Calculated properties

r²SCAN+rVV10 with HSE06 band edges predicts that CaO2H2(0001) on a SrMg2Bi2(0001) substrate has an E_v(film) - E_v(substrate) of -4.99 eV and an E_c(film) - E_c(substrate) of 0.587 eV.
r²SCAN+rVV10 with HSE06 band edges predicts that I-42d CuAlS2(110) on I-42d ZnGeP2(110) (remark: not checked against measurements) has an E_v(film) - E_v(substrate) of -0.74 eV and an E_c(film) - E_c(substrate) of 0.53 eV.
r²SCAN+rVV10 with HSE06 band edges gives P63/mmc YCuO2(11-20) on P63mc ZnO(10-10) an E_v(film) - E_v(substrate) of 1.19 eV and an E_c(film) - E_c(substrate) of 2.59 eV.
r²SCAN+rVV10 with HSE06 band edges gives Sr2TiO4(001) on a SrTiO3(100) substrate an E_v(film) - E_v(substrate) of -0.526 eV and an E_c(film) - E_c(substrate) of -0.327 eV.
r²SCAN+rVV10 with HSE06 band edges predicts that CaF2(110) on a LiI(100) substrate has an E_v(film) - E_v(substrate) of -4.49 eV and an E_c(film) - E_c(substrate) of 0.0381 eV.
r²SCAN+rVV10 with HSE06 band edges predicts that Pbcm CaNb2O4(010) on P42/mnm MnF2(101) has an E_v(film) - E_v(substrate) of 4.52 eV and an E_c(film) - E_c(substrate) of 1.80 eV.
r²SCAN+rVV10 with HSE06 band edges predicts that Cmc21 SrBi2Ta2O9(100) on I-42d ZnSiAs2(100) has an E_v(film) - E_v(substrate) of -2.20 eV and an E_c(film) - E_c(substrate) of -0.16 eV.
r²SCAN+rVV10 with HSE06 band edges gives PtGeSe(010) on a monoclinic Ga2O3(100) substrate, lattice match 2 an E_v(film) - E_v(substrate) of 1.85 eV and an E_c(film) - E_c(substrate) of -1.42 eV.
r²SCAN+rVV10 with HSE06 band edges predicts that BaMg2Bi2(10-11) on a ScAlN2(100) [wurtzite (11-20)] substrate has an E_v(film) - E_v(substrate) of 1.35 eV and an E_c(film) - E_c(substrate) of -2.29 eV.
r²SCAN+rVV10 with HSE06 band edges predicts that rhombohedral MoS2(0001) on an InAs(111)A substrate has an E_v(film) - E_v(substrate) of -0.84 eV and an E_c(film) - E_c(substrate) of 0.28 eV.
r²SCAN+rVV10 with HSE06 band edges predicts that Fm-3m MgS(100) on I-42m Zr3GeO8(001) has an E_v(film) - E_v(substrate) of 2.27 eV and an E_c(film) - E_c(substrate) of 0.394 eV.
r²SCAN+rVV10 with HSE06 band edges gives MoSe2(0001) on a Ta2O5(100) substrate an E_v(film) - E_v(substrate) of 3.47 eV and an E_c(film) - E_c(substrate) of 0.19 eV.
r²SCAN+rVV10 with HSE06 band edges gives PbTe(100) on a SiC2N4(100) substrate an E_v(film) - E_v(substrate) of 2.21 eV.
r²SCAN+rVV10 with HSE06 band edges predicts that P-4m2 HgCdTe2(100) [zincblende (110)] on Immm K2PtS2(001) has an E_v(film) - E_v(substrate) of -0.40 eV and an E_c(film) - E_c(substrate) of -2.37 eV.
HSE06 predicts that I-42d MgGeAs2(001) on P-4m2 AlInAs2(001) [zincblende (100)] (remark: not checked against measurements) has an E_v(film) - E_v(substrate) of 0.04 eV and an E_c(film) - E_c(substrate) of 0.16 eV.
r²SCAN+rVV10 gives ZnSnAs2(100) on a ZnSe(100) substrate, lattice match 2 (remark: not checked against measurements) an E_v(film) - E_v(substrate) of 1.20 eV and an E_c(film) - E_c(substrate) of -0.30 eV.